* LiCoO2 [C2/m]: DFT (r2SCAN) magnetic moment 1.0 μB per formula unit
* AgYS2 [Fd-3m]: DFT (r2SCAN) total magnetic moment per formula unit 0.00 μB
* Mg3Se2S [P63/mmc]: DFT (r2SCAN) net magnetic moment 0.00 μB/formula unit
* HfGa2-type TiAl2: OFR2 total magnetic moment per formula unit 0.00 μB